Simulation summary

| formula | symmetry | system | method | remark | result |
|---|---|---|---|---|---|
| anatase titania | I4₁/amd | interstitial Ti (Tiᵢ) | r2SCAN with HSE06 band edges | further charges may be stable | zero phonon line (hole capture at charge +3) 3.28 eV; relaxation energy (hole capture at charge +3) 0.91 eV; mean phonon energy (hole capture at charge +3) 73 meV; lower bound on the Huang Rhys factor (hole capture at charge +3) 12.6; classical barrier to nonradiative capture (hole capture at charge +3) 1.54 eV; emission peak if radiative (hole capture at charge +3) 2.37 eV |
| Te₂SO₇ | Pmn2₁ | C dopant on an O site (C(O)), crystallographic site 2a located at 0, 0.36, 0.22 | r2SCAN+rVV10 with HSE06 band edges | The perfect crystal gains by a distortion that a defect or a carrier set off in another calculation, so it is probably unstable at 0 K, and these numbers are for the undistorted form | zero phonon line (electron capture at charge 0) 2.27 eV; classical barrier to nonradiative capture (electron capture at charge 0) 0.01 eV |
| zinc telluride | F4̄3m | Ta dopant on a Zn site (Ta(Zn)) | r2SCAN+rVV10 with HSE06 band edges | - | zero phonon line (hole capture at charge 0) 1.65 eV; relaxation energy (hole capture at charge 0) 0.23 eV; mean phonon energy (hole capture at charge 0) 16 meV; lower bound on the Huang Rhys factor (hole capture at charge 0) 14.7; classical barrier to nonradiative capture (hole capture at charge 0) 2.12 eV; emission peak if radiative (hole capture at charge 0) 1.41 eV |
| MgGeTeO6 | P-31c | O vacancy | r2SCAN with HSE06 band edges | further charges may be stable | zero phonon line (electron capture at charge +1) 2.48 eV; relaxation energy (electron capture at charge +1) 1.24 eV; mean phonon energy (electron capture at charge +1) 62 meV; lower bound on the Huang Rhys factor (electron capture at charge +1) 20.0; classical barrier to nonradiative capture (electron capture at charge +1) 0.31 eV; emission peak if radiative (electron capture at charge +1) 1.24 eV |